DFT results

potassium graphite (KC8) | r²SCAN | resistivity times mean free path along worst axis: 182 ×10⁻¹⁶ Ω m²
orthorhombic SrCaCdAsSb (space group Cmc21) | PBEsol | transverse speed of sound in a polycrystal: 2.182 km/s | elastic Debye temperature: 236.4 K
monoclinic GaAl2As3 (space group Cc) | r²SCAN with spin–orbit coupling | undoped conductivity over relaxation time (best conducting, 900 K): 0.00028 ×10¹⁸ per Ω m s | undoped conductivity over relaxation time (second, 900 K): 0.00026 ×10¹⁸ per Ω m s | undoped conductivity over relaxation time (third, 900 K): 0.00026 ×10¹⁸ per Ω m s
rhombohedral Sc3InSe6 (space group R3) | HSE06 | calculated least direct gap: 2.22 eV